Formula & Space group & measured & Theory & ∂E$_g$/∂p [meV/GPa] & Calculated change in band gap per unit volumetric strain [eV] & Calculated change in the smallest direct energy gap per unit volumetric strain [eV] & B [GPa] \\
\hline
Ba2Se3S & P1 & - & r2SCAN+rVV10 & -28.7 & 1.02 & 0.75 & 35.5 \\
BaLa$_2$Se$_4$ & Cmcm & - & r2SCAN+rVV10 & -50.8 & 2.56 & 2.56 & 50.4 \\
InAsSe$_3$ & Cmc2$_1$ & - & r2SCAN+rVV10 & -43.9 & 1.39 & 2.26 & 31.6 \\
PbZrO3 & Imma & PbZrO3 (orthorhombic (I), Pbam): bulk modulus 154 GPa (Birch-Murnaghan fit with K' fixed at 4, high-pressure X-ray diffraction) & r2SCAN & -10.5 & 1.71 & 1.45 & 163 \\